First-principles data

compound	space group	system	method	result
tetragonal Mg2Ag6In	P4_2/mnm, tetragonal	-	DFT-r2SCAN	average Bader volume of Mg 6.3 Å^3; average Bader volume of Ag 21.3 Å^3; average Bader volume of In 21.8 Å^3
tetragonal MgAs4	P4_12_12, tetragonal	Ge_{As} center, 8b site (0.07, 0.68, 0.8), under growth conditions most favorable to the defect	r²SCAN with HSE06 band edges	formation energy with the Fermi level at midgap 0.42 eV